PBEsol+D3 run on wurtzite zinc selenide [P6_3mc] finished: unit-cell volume (Z = 2) = 89.59 Å³
r2SCAN meta-GGA run on orthorhombic CaCu10In [Pmmm] finished: conventional cell volume (12 atoms) = 171.2 Å³, volume per atom = 14.27 Å³
DFT (PBEsol) run on monoclinic RbNaCdO2 [C2/m] finished: cell volume (Z = 4) = 354.4 Å³
HSE06 hybrid DFT run on β-germanium nitride finished: cell volume (Z = 2) = 172.1 Å³
r²SCAN+U run on orthorhombic KSr2UO5 [Immm] finished: unit-cell volume = 322.4 Å³, number of atoms in the cell = 18, volume per atom = 17.91 Å³
DFT (PBEsol) run on cubic AgCr4NiSe8 [F-43m] (remark: doubtful) finished: unit cell volume = 1091 Å³, number of formula units Z = 4, volume per atom = 19.48 Å³
DFT (PBE) run on rorisite (CaFCl) [P4/nmm] finished: unit cell volume = 106.2 Å³, number of atoms in the cell = 6, volume per atom = 17.70 Å³
r2SCAN meta-GGA run on Na3NbSe4 [I-43m] finished: unit cell volume (Z = 2) = 412.6 Å³
DFT (PBE) run on rhombohedral Si7C4Ge3 [R3m] finished: conventional cell volume (hexagonal axes) = 595.4 Å³, number of formula units Z = 3
HSE06 hybrid DFT run on La3U2O10 [C2/m] finished: volume of the unit cell = 421.2 Å³, number of formula units Z = 2
DFT (PBEsol) run on monoclinic Sr2CaTi3O9 [Pm] finished: unit cell volume = 694.0 Å³, number of atoms in the cell = 60, volume per atom = 11.57 Å³
r2SCAN meta-GGA run on hexagonal La2B3Br [P-6m2] finished: conventional cell volume (Z = 4) = 456.7 Å³